r²SCAN run on ordered LaIn0.8Al0.2 in P4/mmm, #123 finished: R(450 nm) = 61 %, R(550 nm) = 61 %, R(633 nm) = 56 %, R(650 nm) = 57 %
r²SCAN run on V2RuIr5 in Amm2, #38 finished: R(450 nm) = 71 %, R(550 nm) = 66 %, R(633 nm) = 64 %, R(650 nm) = 63 %
r²SCAN run on Ba2Zn4In3Ge in P-4m2, #115 finished: R(450 nm) = 54 %, R(550 nm) = 54 %, R(633 nm) = 56 %, R(650 nm) = 56 %
r²SCAN run on MgPd6Au8 in R-3, #148 finished: R(450 nm) = 56 %, R(550 nm) = 56 %, R(633 nm) = 57 %, R(650 nm) = 58 %
r²SCAN run on Ta2Fe5SiB2 in P4/mbm, #127 finished: R(450 nm) = 53 %, R(550 nm) = 53 %, R(633 nm) = 52 %, R(650 nm) = 52 %
r²SCAN run on Sc2Pt in Pnma, #62 finished: R(450 nm) = 38 %, R(550 nm) = 49 %, R(633 nm) = 53 %, R(650 nm) = 53 %
r²SCAN run on Sc2RuAu in P4/mmm, #123 finished: R(450 nm) = 41 %, R(550 nm) = 45 %, R(633 nm) = 55 %, R(650 nm) = 56 %
r²SCAN run on L21 Cu2ZnAl finished: R(450 nm) = 64 %, R(550 nm) = 61 %, R(633 nm) = 56 %, R(650 nm) = 54 %
r²SCAN run on NiAs-type MoN finished: R(450 nm) = 52 %, R(550 nm) = 50 %, R(633 nm) = 53 %, R(650 nm) = 55 %
r²SCAN run on Ti2MnRh3 in Cmmm, #65 finished: R(450 nm) = 55 %, R(550 nm) = 51 %, R(633 nm) = 53 %, R(650 nm) = 53 %
r²SCAN run on YRh4Bi in F-43m, #216 finished: R(450 nm) = 55 %, R(550 nm) = 64 %, R(633 nm) = 69 %, R(650 nm) = 69 %
r²SCAN run on Sc3RhPdPtGa3 in P-6, #174 finished: R(450 nm) = 44 %, R(550 nm) = 52 %, R(633 nm) = 50 %, R(650 nm) = 50 %
r²SCAN run on MgCu4 in I4/m, #87 finished: R(450 nm) = 49 %, R(550 nm) = 69 %, R(633 nm) = 87 %, R(650 nm) = 89 %
r²SCAN run on Hf3TaC4 in Cmmm, #65 finished: R(450 nm) = 38 %, R(550 nm) = 38 %, R(633 nm) = 32 %, R(650 nm) = 31 %
r²SCAN run on ZrRhCuSn in F-43m, #216 finished: R(450 nm) = 48 %, R(550 nm) = 49 %, R(633 nm) = 45 %, R(650 nm) = 46 %
r²SCAN run on Y4Pd3Al16 in P4/mmm, #123 finished: R(450 nm) = 58 %, R(550 nm) = 58 %, R(633 nm) = 57 %, R(650 nm) = 57 %
r²SCAN run on Hf4ZnGe in P4/mcc finished: R(450 nm) = 46 %, R(550 nm) = 46 %, R(633 nm) = 49 %, R(650 nm) = 50 %
r²SCAN run on Nb5C2 in C2/c, #15 finished: R(450 nm) = 50 %, R(550 nm) = 53 %, R(633 nm) = 54 %, R(650 nm) = 55 %
r²SCAN run on hcp Cu in P63/mmc, #194 finished: R(450 nm) = 62 %, R(550 nm) = 68 %, R(633 nm) = 69 %, R(650 nm) = 69 %
r²SCAN run on Mg5RhIr2 in Pbam, #55 finished: R(450 nm) = 52 %, R(550 nm) = 59 %, R(633 nm) = 61 %, R(650 nm) = 61 %
r²SCAN run on NbFe9Al2 in P4/mmm, #123 finished: R(450 nm) = 57 %, R(550 nm) = 61 %, R(633 nm) = 63 %, R(650 nm) = 63 %
r²SCAN run on ZrPdAl in P-62m, #189 finished: R(450 nm) = 54 %, R(550 nm) = 59 %, R(633 nm) = 58 %, R(650 nm) = 59 %
r²SCAN run on Sr2Cu2Zn3 in C2/m, #12 finished: R(450 nm) = 52 %, R(550 nm) = 56 %, R(633 nm) = 63 %, R(650 nm) = 65 %
r²SCAN run on Hf2MoAg in P4/mmm, #123 finished: R(450 nm) = 45 %, R(550 nm) = 44 %, R(633 nm) = 49 %, R(650 nm) = 50 %
r²SCAN run on Ca2Ni3Zn2 in C2/m, #12 finished: R(450 nm) = 56 %, R(550 nm) = 59 %, R(633 nm) = 59 %, R(650 nm) = 59 %
r²SCAN run on Zr3B4 in Immm, #71 finished: R(450 nm) = 44 %, R(550 nm) = 44 %, R(633 nm) = 44 %, R(650 nm) = 45 %
r²SCAN run on Zr3NbO in Pm-3m, #221 finished: R(450 nm) = 58 %, R(550 nm) = 58 %, R(633 nm) = 60 %, R(650 nm) = 60 %
r²SCAN run on LaCu2ZnGa in I-4m2, #119 finished: R(450 nm) = 52 %, R(550 nm) = 61 %, R(633 nm) = 66 %, R(650 nm) = 66 %
r²SCAN run on Sc4Co3Cu in P4/mmm, #123 finished: R(450 nm) = 46 %, R(550 nm) = 43 %, R(633 nm) = 44 %, R(650 nm) = 44 %
r²SCAN run on Cu2Co3PdSe8 in R3m, #160 finished: R(450 nm) = 45 %, R(550 nm) = 51 %, R(633 nm) = 50 %, R(650 nm) = 49 %
r²SCAN run on Y8NSe3S3 in R-3m, #166 finished: R(450 nm) = 40 %, R(550 nm) = 47 %, R(633 nm) = 59 %, R(650 nm) = 60 %
r²SCAN run on Zr6RhP2 in P-62m, #189 finished: R(450 nm) = 53 %, R(550 nm) = 58 %, R(633 nm) = 57 %, R(650 nm) = 59 %